First-principles data

r2SCAN meta-GGA run on Ba2 O6 Pb1 Ti1 (Cm, No. 8) (remark: no self-trapped carrier was found) finished: electron self-trapping energy = 0.00 eV
r2SCAN meta-GGA run on zircon-type LuVO4 finished: electron self-trapping energy = 0.23 eV, depth of the self-trapped electron's level = 1.10 eV
r2SCAN meta-GGA run on pucherite (BiVO4) finished: electron self-trapping energy = 0.61 eV, depth of the self-trapped electron's level = 1.55 eV, depth of the level of an electron self-trapped on V = 1.55 eV
r2SCAN meta-GGA run on B2 Cd5 O10 Pb1 (Pnma, No. 62) (remark: no self-trapped carrier was found) finished: electron self-trapping energy = 0.00 eV